First-principles data

orthorhombic V3B4 (No. 71) / GGA-PBEsol / conventional cell volume 117.5 Å³ / number of formula units Z 2 / volume per atom 8.394 Å³
rock-salt LaS / r2SCAN+rVV10, at 300 K with vibrations / unit cell volume (8 atoms) 203.8 Å³
monoclinic RbAuO2 (No. 12) / SevenNet-l3i5+D3(BJ) (machine-learned potential) / volume of the conventional unit cell 148.7 Å³ / number of formula units Z 2
Pb2Sn2S3Te (Pmmm) / mBEEF / volume of the conventional unit cell 220.3 Å³ / number of formula units Z 1